Simulation summary

[hybrid DFT (HSE06)] LuTaSe4 (P2/c): cell volume V (12 atoms) = 293.9 Å³, volume per atom = 24.49 Å³
[r²SCAN+U] LiNi2O4 (Imma): conventional cell volume (28 atoms) = 258.4 Å³, volume per atom = 9.230 Å³
[DFT (r2SCAN)] HfTi3 (P4/mmm): unit cell volume = 74.46 Å³, number of formula units Z = 1, volume per atom = 18.62 Å³
[DFT (r2SCAN)] Ta3NbMo4 (P4/mmm): conventional cell volume = 133.0 Å³, number of formula units Z = 1
[DFT (r2SCAN)] Hf2Te (C2/m): unit cell volume = 577.2 Å³, number of formula units Z = 8
[DFT-PBEsol] boron monophosphide (P6_3/mmc): volume of the conventional unit cell (Z = 2) = 40.46 Å³, volume per atom = 10.11 Å³
[DFT (r2SCAN)] LaPtPb2Si (I4mm): volume of the unit cell (10 atoms) = 247.6 Å³
[r²SCAN+U] PrCu3Fe4O12 (Im-3): volume of the unit cell (40 atoms) = 407.2 Å³
[r²SCAN+rVV10] C17H11MnN5S2 (C2/c): unit cell volume = 1669 Å³, number of formula units Z = 4
[r²SCAN+U] TlU3O9 (Cmmm): cell volume V = 467.2 Å³, number of atoms in the cell = 26
[DFT (r2SCAN)] CsInI3 (R-3): unit cell volume (hexagonal axes, Z = 6) = 1370 Å³
[PBE+rVV10L] Ta4Nb2C3N3 (P-62m): unit-cell volume (12 atoms) = 134.2 Å³
[DFT (r2SCAN)] SrPo (Fm-3m): unit cell volume = 322.5 Å³, number of formula units Z = 4
[DFT (r2SCAN)] Ba2IrOs3O12 (C2): cell volume V (36 atoms) = 518.4 Å³
[DFT (r2SCAN)] TiNi4Zn (F-43m): unit cell volume (24 atoms) = 284.4 Å³
[PET-OMat-S+D3(BJ) (machine-learned potential)] HfSnS3Se (P3m1): unit cell volume = 137.8 Å³, number of formula units Z = 1
[PET-OMat-S (machine-learned potential)] indium monobismuthide (Fm-3m): conventional cell volume (Z = 4) = 254.9 Å³
[r²SCAN+rVV10] Pb2BrCl3 (Pmn2_1): unit cell volume = 329.6 Å³, number of formula units Z = 2
[DFT-PBEsol] CuAgCr2Sn2Se8 (Imm2): cell volume = 623.7 Å³, number of formula units Z = 2
[SevenNet-l3i5 (machine-learned potential)] Ta2CrC3 (C2/m): cell volume V (Z = 4) = 251.3 Å³
[r²SCAN+rVV10] Na2PdPtIn (P2/m): unit cell volume (10 atoms) = 213.1 Å³
[SevenNet-l3i5 (machine-learned potential)] HfTiCSi (R3m): conventional cell volume (hexagonal axes, 12 atoms) = 172.2 Å³, volume per atom = 14.35 Å³
[r²SCAN+D3(BJ)] TaNb5C3Se6 (Cm): unit cell volume = 519.1 Å³, number of formula units Z = 2
[PET-OMat-S (machine-learned potential)] TiSi5N8 (I-4): unit cell volume (28 atoms) = 287.8 Å³
[DFT-PBEsol] Ce6Si4S17 (P-1): unit-cell volume = 1221 Å³, number of formula units Z = 2
[CHGNet 0.3.0 (machine-learned potential)] Sc3GaN4 (R-3m): cell volume (hexagonal axes) = 265.4 Å³, number of formula units Z = 3
[optB88-vdW] ZrTaSnS6 (Cm): volume of the unit cell (Z = 2) = 404.1 Å³
[SevenNet-l3i5 (machine-learned potential)] Lu2O2Se (P-3m1): cell volume V (Z = 1) = 81.49 Å³
[DFT (r2SCAN)] K2NiP2 (Cmcm): volume of the conventional unit cell = 501.4 Å³, number of formula units Z = 4
[DFT (r2SCAN)] tantalum oxide nitride (I4_1md): unit-cell volume = 157.0 Å³, number of atoms in the cell = 12
[DFT (r2SCAN)] LiCuHfSe2S (Cmcm): unit cell volume (Z = 4) = 475.2 Å³
[DFT (r2SCAN)] InAlPAs (P-4m2): cell volume (8 atoms) = 193.6 Å³